Calculated properties

We ran r²SCAN on Y4HfZn5 (P4/mmm) and found that its mean Bader charge (Y) is 1.47 e, its mean Bader charge (Hf) is 1.08 e and its mean Bader charge (Zn) is -1.39 e. We ran r2SCAN+rVV10 on C10H7BF2N2O2 (P-1) and found that its mean Bader charge (C) is 0.38 e, its mean Bader charge (H) is 0.12 e, its mean Bader charge (B) is 2.45 e, its mean Bader charge (O) is -1.25 e, its mean Bader charge (N) is -1.42 e and its mean Bader charge (F) is -0.86 e. When monoclinic Ba6SbTe2I3 (No. 12) is calculated with r2SCAN+rVV10, the mean Bader charge (Ba) is 1.29 e, the mean Bader charge (Sb) is -1.93 e, the mean Bader charge (Te) is -1.51 e and the mean Bader charge (I) is -0.93 e. When Nb8Ga (Fmmm) is calculated with r²SCAN, the mean Bader charge (Nb) is 0.09 e and the mean Bader charge (Ga) is -0.75 e. When Nb2FeSi3 (P63/mmc) is calculated with r²SCAN, the mean Bader charge (Nb) is 0.88 e, the mean Bader charge (Fe) is -0.62 e and the mean Bader charge (Si) is -0.38 e. When hexagonal YPdPt4 (No. 187) is calculated with r²SCAN, the mean Bader charge (Y) is 1.97 e, the mean Bader charge (Pd) is -0.23 e and the mean Bader charge (Pt) is -0.44 e. We ran r²SCAN on triclinic KPtS2O9 (No. 2) and found that its mean Bader charge (K) is 0.92 e, its mean Bader charge (Pt) is 1.39 e, its mean Bader charge (S) is 4.00 e and its mean Bader charge (O) is -1.14 e. We ran r²SCAN on tetragonal Ta6CrRu (No. 139) and found that its mean Bader charge (Ta) is 0.27 e, its mean Bader charge (Cr) is -0.11 e and its mean Bader charge (Ru) is -1.51 e. We ran r²SCAN on monoclinic Y3Ag4In2 (No. 12) and found that its mean Bader charge (Y) is 1.67 e, its mean Bader charge (Ag) is -0.95 e and its mean Bader charge (In) is -0.60 e. We ran r2SCAN+rVV10 on monoclinic Ba4As2ICl (No. 10) and found that its mean Bader charge (Ba) is 1.36 e, its mean Bader charge (As) is -1.87 e, its mean Bader charge (I) is -0.82 e and its mean Bader charge (Cl) is -0.89 e. We ran r²SCAN on monoclinic Zr4AgSi4 (No. 12) and found that its mean Bader charge (Zr) is 1.39 e, its mean Bader charge (Ag) is -0.80 e and its mean Bader charge (Si) is -1.19 e. We ran r2SCAN+rVV10 on CsTeSe3 (P21/c) and found that its mean Bader charge (Cs) is 0.80 e, its mean Bader charge (Te) is 0.36 e and its mean Bader charge (Se) is -0.39 e. When monoclinic La4CO3 (No. 13) is calculated with r²SCAN, the mean Bader charge (La) is 1.62 e, the mean Bader charge (C) is -2.07 e and the mean Bader charge (O) is -1.47 e. We ran r²SCAN on monoclinic Ca4MgRh (No. 15) and found that its mean Bader charge (Ca) is 1.12 e, its mean Bader charge (Mg) is -2.09 e and its mean Bader charge (Rh) is -2.38 e. We ran r²SCAN on hexagonal Pd3Zn3Al2 (No. 189) and found that its mean Bader charge (Pd) is -1.38 e, its mean Bader charge (Zn) is 0.25 e and its mean Bader charge (Al) is 1.70 e. When orthorhombic Y6Co2Pd (No. 71) is calculated with r²SCAN, the mean Bader charge (Y) is 1.10 e, the mean Bader charge (Co) is -2.02 e and the mean Bader charge (Pd) is -2.57 e.